1. monoclinic HgReO3 (mercury rhenium oxide) (#11): r²SCAN+rVV10 unit cell volume (10 atoms) 175.7 Å³
2. monoclinic La10N2O4SSe7 (#8): SevenNet-0 (machine-learned potential) unit cell volume 1141 Å³, number of atoms in the cell 48, volume per atom 23.77 Å³
3. double perovskite AlCa2O6Ta: r²SCAN+D3 unit cell volume (Z = 2) 219.2 Å³, volume per atom 10.96 Å³
4. monoclinic AgIn2NaS6Zn2 (#6): PET-MAD-S 1.6 (machine-learned potential) unit cell volume (12 atoms) 280.8 Å³
5. monoclinic Ba3InP (barium indium phosphide) (#12): r²SCAN+rVV10 unit cell volume (20 atoms) 825.2 Å³
6. tetragonal Ti4N5 (titanium nitride) (#87): r²SCAN+rVV10 unit cell volume 182.0 Å³, number of atoms in the cell 18, volume per atom 10.11 Å³
7. monoclinic AlLiSiTe4 (#6): r2SCAN meta-GGA unit cell volume 219.5 Å³, number of atoms in the cell 7
8. monoclinic Bi2TaNbO8 (bismuth tantalum niobium oxide) (#13): DFT (PBEsol) unit cell volume 374.3 Å³, number of atoms in the cell 24, volume per atom 15.60 Å³
9. tetragonal GaHO3Sr2 (#107): DFT-LDA unit cell volume 184.2 Å³, number of atoms in the cell 14
10. monoclinic GeSi2Sn (#8): PET-OMat-S (machine-learned potential) unit cell volume 394.8 Å³, number of formula units Z 4, volume per atom 24.67 Å³
11. monoclinic Y3O4 (yttrium oxide) (#12): r2SCAN meta-GGA unit cell volume (Z = 4) 416.9 Å³
12. orthorhombic Mg3SSe2 (#71): PET-OMat-S (machine-learned potential) unit cell volume (12 atoms) 238.4 Å³
13. InAlO3 (Pnma): MACE-MPA-0+D3(BJ) (machine-learned potential) unit cell volume (Z = 4) 198.4 Å³, volume per atom 9.919 Å³
14. orthorhombic GeNb2O7 (#52): r²SCAN+rVV10 unit cell volume (Z = 4) 438.8 Å³
15. orthorhombic GeO4Ti (#65): DFT (PBEsol) unit cell volume (12 atoms) 119.7 Å³
16. monoclinic AlBiGa2In3P5 (#8): HSE06 hybrid DFT unit cell volume (24 atoms) 592.2 Å³, volume per atom 24.67 Å³